First-principles data

* Ca₂BaTe₃ (P3̄m1): r²SCAN + SOC S_undoped(900 K) -250 μV/K
* CaC2 (I4/mmm): r²SCAN + SOC undoped a-axis Seebeck coefficient at 900 K -643 μV/K, intrinsic Scc(900 K) -791 μV/K
* AlTi₃C₂ MAX phase: HSE06 + SOC undoped a-axis Seebeck coefficient at room temperature 9 μV/K, undoped a-axis Seebeck coefficient at 600 K 13 μV/K, undoped a-axis Seebeck coefficient at 900 K 15 μV/K
* SnAg₂Te₂Se (Cmc2₁): r²SCAN + SOC (remark: The undoped crystal's own electrons and holes change the coefficient by 10 μV/K or more up to 10¹⁹ per cm³ at 300 K, up to 10²⁰ at 600 K and up to 10²⁰ at 900 K, and the second set's often at heavier doping and lower temperature too. Those values, of which some even have their sign reversed, hang on the gap, and on giving electrons and holes the same relaxation time. r2SCAN usually makes a gap too narrow. HSE06 gives these bands a gap of 0.37 eV) intrinsic Scc(300 K) -126 μV/K, intrinsic Scc(600 K) -86 μV/K, intrinsic Scc(900 K) -54 μV/K
* Ga₂BaTe₄ (Cccm): r²SCAN + SOC (remark: The undoped crystal's own electrons and holes change the coefficient by 10 μV/K or more up to 10¹⁸ per cm³ at 600 K and up to 10¹⁹ at 900 K, and the second set's often at heavier doping and lower temperature too. Those values, of which some even have their sign reversed, hang on the gap, and on giving electrons and holes the same relaxation time. r2SCAN usually makes a gap too narrow. HSE06 gives these bands a gap of 0.95 eV) undoped a-axis Seebeck coefficient at room temperature -419 μV/K, undoped a-axis Seebeck coefficient at 600 K -207 μV/K, undoped a-axis Seebeck coefficient at 900 K -141 μV/K, thermopower S (undoped, b direction, 300 K) -611 μV/K, thermopower S (undoped, b direction, 600 K) -309 μV/K, thermopower S (undoped, b direction, 900 K) -215 μV/K
* SrAg2SnS4 (I222): r²SCAN + SOC (remark: The undoped crystal's own electrons and holes change the coefficient by 10 μV/K or more up to 10¹⁸ per cm³ at 600 K and up to 10¹⁹ at 900 K, and the second set's often at heavier doping and lower temperature too. Those values hang on the gap, and on giving electrons and holes the same relaxation time. r2SCAN usually makes a gap too narrow. HSE06 gives these bands a gap of 1.11 eV) intrinsic Scc(300 K) -387 μV/K, intrinsic Scc(600 K) -216 μV/K, intrinsic Scc(900 K) -151 μV/K
* CdHg₂Se₃ (Cc): r²SCAN + SOC (remark: The undoped crystal's own electrons and holes change the coefficient by 10 μV/K or more up to 10¹⁹ per cm³ at 300 K, up to 10²⁰ at 600 K and up to 10²⁰ at 900 K, and the second set's often at heavier doping and lower temperature too. Those values, of which some even have their sign reversed, hang on the gap, and on giving electrons and holes the same relaxation time. r2SCAN can close a real gap) intrinsic thermopower along the third most conductive direction at room temperature -72 μV/K, intrinsic thermopower along the third most conductive direction at 600 K -66 μV/K, intrinsic thermopower along the third most conductive direction at 900 K -59 μV/K
* P-AuBr: r²SCAN + SOC undoped a-axis Seebeck coefficient at 900 K 363 μV/K, intrinsic Scc(900 K) -1126 μV/K
* ScCuTe₂ (C2/m): r²SCAN + SOC (remark: The undoped crystal's own electrons and holes change the coefficient by 10 μV/K or more up to 10¹⁸ per cm³ at 300 K, up to 10¹⁹ at 600 K and up to 10²⁰ at 900 K, and the second set's often at heavier doping and lower temperature too. Those values hang on the gap, and on giving electrons and holes the same relaxation time. r2SCAN usually makes a gap too narrow. HSE06 gives these bands a gap of 0.48 eV) S_undoped(300 K) 59 μV/K, S_undoped(600 K) 53 μV/K, S_undoped(900 K) 50 μV/K
* ordered AuSe₀.₅S₀.₅ (Cm): r²SCAN + SOC (remark: The undoped crystal's own electrons and holes change the coefficient by 10 μV/K or more up to 10¹⁸ per cm³ at 300 K, up to 10¹⁹ at 600 K and up to 10²⁰ at 900 K, and the second set's often at heavier doping and lower temperature too. Those values, of which some even have their sign reversed, hang on the gap, and on giving electrons and holes the same relaxation time. r2SCAN usually makes a gap too narrow. HSE06 gives these bands a gap of 0.55 eV) S_undoped(300 K) -191 μV/K, S_undoped(600 K) -119 μV/K, S_undoped(900 K) -93 μV/K
* WCaON₂ (P1): r²SCAN + SOC (remark: The undoped crystal's own electrons and holes change the coefficient by 10 μV/K or more up to 10¹⁸ per cm³ at 900 K, and the second set's often at heavier doping and lower temperature too. Those values hang on the gap, and on giving electrons and holes the same relaxation time. r2SCAN usually makes a gap too narrow. HSE06 gives these bands a gap of 1.62 eV) S_undoped(600 K) -120 μV/K, S_undoped(900 K) -84 μV/K
* BaMg2Sb2 (P-3m1): r²SCAN + SOC (remark: The undoped crystal's own electrons and holes change the coefficient by 10 μV/K or more up to 10¹⁸ per cm³ at 900 K, and the second set's often at heavier doping and lower temperature too. Those values hang on the gap, and on giving electrons and holes the same relaxation time. r2SCAN usually makes a gap too narrow. HSE06 gives these bands a gap of 1.14 eV) S_undoped(600 K) -136 μV/K, S_undoped(900 K) -116 μV/K
* MgBe2As2 (P-3m1): HSE06 + SOC undoped a-axis Seebeck coefficient at 600 K -53 μV/K, undoped a-axis Seebeck coefficient at 900 K -59 μV/K, intrinsic Scc(600 K) -599 μV/K, intrinsic Scc(900 K) -437 μV/K
* As₂SeS₂ (P2₁/c): HSE06 + SOC S_undoped(900 K) -396 μV/K
* Be₂CaP₂ (P3̄m1): r²SCAN + SOC (remark: The undoped crystal's own electrons and holes change the coefficient by 10 μV/K or more up to 10¹⁸ per cm³ at 900 K, and the second set's often at heavier doping and lower temperature too. Those values hang on the gap, and on giving electrons and holes the same relaxation time. r2SCAN usually makes a gap too narrow. HSE06 gives these bands a gap of 1.36 eV) S_undoped(600 K) -7 μV/K, S_undoped(900 K) -25 μV/K
* Ag₂SiTe₂Se (Cmc2₁): HSE06 + SOC S_undoped(600 K) -572 μV/K, S_undoped(900 K) -288 μV/K
* InCu₄Sc (F4̄3m): r²SCAN + SOC (remark: The undoped crystal's own electrons and holes change the coefficient by 10 μV/K or more up to 10²¹ per cm³ at 300 K, up to 10²¹ at 600 K and up to 10²¹ at 900 K, and the second set's often at heavier doping and lower temperature too. Those values hang on the overlap, and on giving electrons and holes the same relaxation time. r2SCAN can close a real gap. HSE06 gives these bands no gap) S_undoped(300 K) 19 μV/K, S_undoped(600 K) 21 μV/K, S_undoped(900 K) 20 μV/K
* PbS₃ (P2₁/m): r²SCAN + SOC (remark: The undoped crystal's own electrons and holes change the coefficient by 10 μV/K or more up to 10¹⁸ per cm³ at 600 K and up to 10¹⁹ at 900 K, and the second set's often at heavier doping and lower temperature too. Those values hang on the gap, and on giving electrons and holes the same relaxation time. r2SCAN usually makes a gap too narrow. HSE06 gives these bands a gap of 0.60 eV) intrinsic thermopower along the third most conductive direction at room temperature -281 μV/K, intrinsic thermopower along the third most conductive direction at 600 K -31 μV/K, intrinsic thermopower along the third most conductive direction at 900 K 98 μV/K
* InCuS₂ (Pna2₁): r²SCAN + SOC (remark: The undoped crystal's own electrons and holes change the coefficient by 10 μV/K or more up to 10¹⁹ per cm³ at 600 K and up to 10²⁰ at 900 K, and the second set's often at heavier doping and lower temperature too. Those values, of which some even have their sign reversed, hang on the gap, and on giving electrons and holes the same relaxation time. r2SCAN usually makes a gap too narrow. HSE06 gives these bands a gap of 1.21 eV) undoped a-axis Seebeck coefficient at room temperature -555 μV/K, undoped a-axis Seebeck coefficient at 600 K -267 μV/K, undoped a-axis Seebeck coefficient at 900 K -182 μV/K, thermopower S (undoped, b direction, 300 K) -546 μV/K, thermopower S (undoped, b direction, 600 K) -267 μV/K, thermopower S (undoped, b direction, 900 K) -185 μV/K
* ZrBa₄N₄ (P1̄): r²SCAN + SOC (remark: The undoped crystal's own electrons and holes change the coefficient by 10 μV/K or more up to 10¹⁸ per cm³ at 900 K, and the second set's often at heavier doping and lower temperature too. Those values hang on the gap, and on giving electrons and holes the same relaxation time. r2SCAN usually makes a gap too narrow) S_undoped(600 K) -454 μV/K, S_undoped(900 K) -420 μV/K
* Pt₂NiSe₆ (C2/m): HSE06 + SOC undoped thermopower at room temperature with ∇T along the direction of best electrical conduction 4 μV/K, undoped thermopower at 600 K with ∇T along the direction of best electrical conduction 1 μV/K, undoped thermopower at 900 K with ∇T along the direction of best electrical conduction 5 μV/K, Seebeck coeff. (intrinsic, 2nd most conductive direction, 300 K) -258 μV/K, Seebeck coeff. (intrinsic, 2nd most conductive direction, 600 K) -177 μV/K, Seebeck coeff. (intrinsic, 2nd most conductive direction, 900 K) -121 μV/K
* Bi₂Ca₂O₇ (Imma): r²SCAN + SOC (remark: The undoped crystal's own electrons and holes change the coefficient by 10 μV/K or more up to 10¹⁹ per cm³ at 900 K, and the second set's often at heavier doping and lower temperature too. Those values, of which some even have their sign reversed, hang on the gap, and on giving electrons and holes the same relaxation time. r2SCAN usually makes a gap too narrow. HSE06 gives these bands a gap of 1.93 eV) undoped a-axis Seebeck coefficient at 600 K -838 μV/K, undoped a-axis Seebeck coefficient at 900 K -561 μV/K, thermopower S (undoped, b direction, 600 K) -700 μV/K, thermopower S (undoped, b direction, 900 K) -487 μV/K, intrinsic Scc(600 K) -644 μV/K, intrinsic Scc(900 K) -446 μV/K
* D022 Al₃V: r²SCAN + SOC (remark: The undoped crystal's own electrons and holes change the coefficient by 10 μV/K or more up to 10²¹ per cm³ at 300 K, up to 10²¹ at 600 K and up to 10²¹ at 900 K, and the second set's often at heavier doping and lower temperature too. Those values hang on the overlap, and on giving electrons and holes the same relaxation time. HSE06 gives these bands no gap) undoped a-axis Seebeck coefficient at room temperature 2 μV/K, undoped a-axis Seebeck coefficient at 600 K 4 μV/K, undoped a-axis Seebeck coefficient at 900 K 7 μV/K, intrinsic Scc(300 K) 2 μV/K, intrinsic Scc(600 K) 3 μV/K, intrinsic Scc(900 K) 1 μV/K
* AgSbTeO₆ (P3̄1c): r²SCAN + SOC (remark: The undoped crystal's own electrons and holes change the coefficient by 10 μV/K or more up to 10¹⁸ per cm³ at 600 K and up to 10²⁰ at 900 K, and the second set's often at heavier doping and lower temperature too. Those values, of which some even have their sign reversed, hang on the gap, and on giving electrons and holes the same relaxation time. r2SCAN usually makes a gap too narrow. HSE06 gives these bands a gap of 1.85 eV) undoped a-axis Seebeck coefficient at 600 K -405 μV/K, undoped a-axis Seebeck coefficient at 900 K -287 μV/K, intrinsic Scc(600 K) -255 μV/K
* AuYSrTe₃ (P2₁/m): HSE06 + SOC S_undoped(600 K) -62 μV/K, S_undoped(900 K) -88 μV/K
* PtLa₂O₄ (Cmce): r²SCAN + SOC (remark: The undoped crystal's own electrons and holes change the coefficient by 10 μV/K or more up to 10¹⁸ per cm³ at 600 K and up to 10²⁰ at 900 K, and the second set's often at heavier doping and lower temperature too. Those values, of which some even have their sign reversed, hang on the gap, and on giving electrons and holes the same relaxation time. r2SCAN usually makes a gap too narrow. HSE06 gives these bands a gap of 1.76 eV) undoped a-axis Seebeck coefficient at 600 K 724 μV/K, undoped a-axis Seebeck coefficient at 900 K 536 μV/K, thermopower S (undoped, b direction, 600 K) -164 μV/K, thermopower S (undoped, b direction, 900 K) -134 μV/K, intrinsic Scc(600 K) -160 μV/K, intrinsic Scc(900 K) -130 μV/K
* SnIn₂MgAs₄ (I4̄2m): HSE06 + SOC S_undoped(600 K) -534 μV/K, S_undoped(900 K) -342 μV/K
* CuSiAsS (R3m): r²SCAN + SOC (remark: The undoped crystal's own electrons and holes change the coefficient by 10 μV/K or more up to 10¹⁹ per cm³ at 600 K and up to 10²⁰ at 900 K, and the second set's often at heavier doping and lower temperature too. Those values, of which some even have their sign reversed, hang on the gap, and on giving electrons and holes the same relaxation time. r2SCAN usually makes a gap too narrow. HSE06 gives these bands a gap of 0.99 eV) undoped a-axis Seebeck coefficient at room temperature -294 μV/K, undoped a-axis Seebeck coefficient at 600 K -197 μV/K, undoped a-axis Seebeck coefficient at 900 K -178 μV/K, intrinsic Scc(300 K) -382 μV/K, intrinsic Scc(600 K) -192 μV/K, intrinsic Scc(900 K) -122 μV/K
* Y₂S₃ (Pnma): r²SCAN + SOC (remark: The undoped crystal's own electrons and holes change the coefficient by 10 μV/K or more up to 10¹⁸ per cm³ at 900 K, and the second set's often at heavier doping and lower temperature too. Those values hang on the gap, and on giving electrons and holes the same relaxation time. r2SCAN usually makes a gap too narrow. HSE06 gives these bands a gap of 1.44 eV) undoped a-axis Seebeck coefficient at 600 K -213 μV/K, undoped a-axis Seebeck coefficient at 900 K -218 μV/K, thermopower S (undoped, b direction, 600 K) -618 μV/K, thermopower S (undoped, b direction, 900 K) -429 μV/K, intrinsic Scc(600 K) -136 μV/K, intrinsic Scc(900 K) -215 μV/K
* ordered ZnTe₀.₇₅Se₀.₂₅ (P4̄3m): HSE06 + SOC S_undoped(900 K) -515 μV/K
* NbSe2Cl2 (P-1): HSE06 + SOC S_undoped(900 K) -314 μV/K
* CuScZrSe4 (Imma): HSE06 + SOC undoped a-axis Seebeck coefficient at room temperature -18 μV/K, undoped a-axis Seebeck coefficient at 600 K -12 μV/K, undoped a-axis Seebeck coefficient at 900 K -20 μV/K, thermopower S (undoped, b direction, 300 K) -235 μV/K, thermopower S (undoped, b direction, 600 K) -111 μV/K, thermopower S (undoped, b direction, 900 K) -68 μV/K